{"compound": "Sr8PtBi5", "space_group": "I-4", "method": "r2SCAN+rVV10", "DOS at the Fermi level [per eV per atom]": 0.59}
{"compound": "orthorhombic GaAg2BaS4", "space_group": "I222, #23", "method": "DFT-r2SCAN", "lightness in the CIE L*a*b* color space": 44, "redness (a*)": 6, "b* value": -8, "CIE 1976 a,b chroma": 10}